First-principles data

| Formula | Symmetry | System | Theory | ΔE_sub [eV] |
|---|---|---|---|---|
| Li8N2Te | I4_1md | Bi replacing Te, 1 of 4 replaced | r2SCAN+D3(BJ)-ATM | 2.46 |